compound  symmetry  case  method  remark  result
Na2ZrTeS2  C2/m  -  r2SCAN meta-GGA  -  energy above hull 36 meV/atom; cohesive energy 4.16 eV/atom; density 3.69 g/cm³; formation energy with spin-orbit coupling -1.487 eV/atom
Hf6GeAs2  P-62m  (10-10) surface, 12.4 Å film  HSE12s  doubtful: it includes the strain energy of another functional's geometry  surface energy 1.73 J/m2
ordered Cd0.2Mg0.8S0.8Se0.2  R3m  -  PET-MAD-S 1.6 (machine-learned potential)  -  formation energy -1.47 eV/atom
Hf3N2  R3m  -  AM05  doubtful: it includes the strain energy of another functional's geometry  formation energy -1.42 eV/atom
Mo3S5Te  Cm  freestanding sheet, 1-layer slab  HISS  doubtful  surface ionization energy 5.81 eV
TiPt2Al2  Pmmn  -  r2SCAN meta-GGA  -  nearest neighbours (Pt–Al) 2.55 Å; nearest neighbours (Ti–Pt) 2.55 Å
Heusler ScPd2Ga  -  -  r2SCAN meta-GGA  -  elastic constant (C11) 166 GPa; elastic constant (C12) 129 GPa; elastic constant (C44) 54.1 GPa
MgZr2In  I4/mmm  -  r2SCAN meta-GGA  -  colour CIELAB (L*) 75; colour CIELAB (a*) 0.00; colour CIELAB (b*) -1; colour CIELAB (C*) 1
Na3Pa2NpTe6  C2/m  -  HSE06 hybrid DFT  -  calculated band gap 0.00 eV
TiSiO4  P63mc  -  BEEF-vdW  doubtful: it includes the strain energy of another functional's geometry  energy of mixing from SiO2 and TiO2 in the P63/mmc structure 3.581 meV/atom
MnV(PO4)2F2  P-1  T = 300 K  r2SCAN+U  -  median free path (heat carriers) 20 nm; median speed (heat carriers) 3.3 km/s; median lifetime (heat carriers) 5.8 ps
Zr2Ru3Sb2  R3m  -  HSE06+SOC  -  undoped carriers of each sign (900 K) 3.9e+17 per cm³